When Bi(SO$_{4}$)F (C2/m) is calculated with r²SCAN, the C$_{v}$(50 K) is 37.8 J/(mol K), the C$_{v}$(100 K) is 68.6 J/(mol K), the C$_{v}$(200 K) is 102.9 J/(mol K), the C$_{v}$(298 K) is 123.9 J/(mol K), the C$_{v}$(600 K) is 154.0 J/(mol K) and the C$_{v}$(1000 K) is 165.9 J/(mol K).
We ran r²SCAN, quasi-harmonic to first order, at constant pressure, with the electrons' part, if any on chalcopyrite ZnSiP2 (I-42d) and found that its C$_{P}$ (r²SCAN, T = 300 K) is 83.6 J/(mol K).
We ran r²SCAN+rVV10 on BaAgP (barium silver phosphide) (P6$_{3}$/mmc) and found that its 50 K vibrational entropy is 18.3 J/(mol K), its 100 K vibrational entropy is 49.2 J/(mol K), its 200 K vibrational entropy is 92.7 J/(mol K), its 298 K vibrational entropy is 120.9 J/(mol K), its 600 K vibrational entropy is 171.9 J/(mol K) and its 1000 K vibrational entropy is 210.0 J/(mol K).
When ordered LaRh$_{2}$As$_{0.5}$P$_{1.5}$ (P$\bar{4}$m2) is calculated with r²SCAN, the formation energy relative to the convex hull is 71 meV atom⁻¹, the energy of cohesion is 5.43 eV atom⁻¹, the electronic DOS g(E$_{F}$) is 0.54 per eV per atom, the Sommerfeld parameter γ from the bare DOS at E$_{F}$ is 6.30 mJ/(mol K²) and the mass per unit volume is 8.19 g/cc.